Calculations on NaCl-type ScSb with PBEsol yield a λ of 0.116 and an electronic MFP λ$_{e}$ (T = 300 K) of 25.60 nm. As measured, unstrained NbN (phase not stated) has an electron–phonon coupling constant of 0.95 (femtosecond pump-probe reflectivity). Calculations on WC-type NbN (#187) ((11$\bar{2}$0) plane strained biaxially by -2%) with PBEsol (remark: doubtful) yield a λ of 0.115 and an electronic MFP λ$_{e}$ (T = 300 K) of 22.97 nm. Calculations on CaF2-type CoSi$_{2}$ (under 8 GPa pressure) with PBEsol yield a λ of 0.355 and an electronic MFP λ$_{e}$ (T = 300 K) of 11.97 nm. Measurements on Ag (Fm-3m) find an electron–phonon coupling constant of 0.1 (point-contact (transport-like) lambda, free-electron model, point-contact spectroscopy). Calculations on Ag with PBEsol yield a λ of 0.122 and an electronic MFP λ$_{e}$ (T = 300 K) of 52.60 nm. With r2SCAN, we obtain for A15 Ta$_{3}$Sb (remark: doubtful) a λ of 0.362 and an electronic MFP λ$_{e}$ (T = 300 K) of 5.870 nm. With PBEsol, we obtain for CrB-type ScSi a λ of 0.224 and an electronic MFP λ$_{e}$ (T = 300 K) of 9.160 nm. As measured, Pt (Fm-3m) at ambient pressure has an electron–phonon coupling constant of 0.6 (empirical, from tunnelling, Tc and specific heat). Calculations on Pt (under 3 GPa pressure) with r2SCAN yield a λ of 0.660 and an electronic MFP λ$_{e}$ (T = 300 K) of 5.381 nm. Experimentally, ZrN (Fm-3m) at ambient pressure has an electron–phonon coupling constant of 0.67. With PBEsol, we obtain for B1 ZrN (under 10 GPa pressure) a λ of 0.645 and an electronic MFP λ$_{e}$ (T = 300 K) of 6.920 nm.